Simulation summary

Crystal	Symmetry	Method	Daylight through a 10 nm film [%]	Width of hyperbolic range [eV]	Mean interband ε2 from 800 to 2500 nm
Ag3F2	I4/mmm, tetragonal	DFT (r2SCAN)	78	1.19	0.00
SnAl2Sr3Si	Imm2, orthorhombic	DFT (r2SCAN)	27	0.36	7.7
Bi2Ba3O7	I4/mmm, tetragonal	DFT (r2SCAN)	95	0.59	3.2
Ca2Au	Pnma	DFT (r2SCAN)	42	0.00	31
Cu2Y2Se	R-3m, rhombohedral	DFT (r2SCAN)	69	0.00	29
Cs2TlTeSe	P21/m	r²SCAN+rVV10	78	1.25	0.62
Y4PS3	I4/mmm, tetragonal	DFT (r2SCAN)	87	0.00	7.5
Y3N2S	P63/mmc, hexagonal	DFT (r2SCAN)	81	0.85	7.9
KHf2Te4	C2/m	r²SCAN+rVV10	65	0.58	2.9
La6O5N	C2/m, monoclinic	DFT (r2SCAN)	82	0.00	1.1
HfMgAs2	R-3m, rhombohedral	DFT (r2SCAN)	39	0.00	4.9
Zr2Sc3YN6	C2/m, monoclinic	DFT (r2SCAN)	93	0.00	2.4
Y5La3Se8	R-3m, rhombohedral	r²SCAN+rVV10	72	0.00	3.8
Y4SrSe5	C2/m, monoclinic	r²SCAN+rVV10	79	0.20	25
Y3CaS4	I4/mmm, tetragonal	DFT (r2SCAN)	86	0.02	17
Cu3SF2	Imm2	DFT (r2SCAN)	66	0.85	4.4
Sc5O5N	C2/m	DFT (r2SCAN)	85	0.00	3.6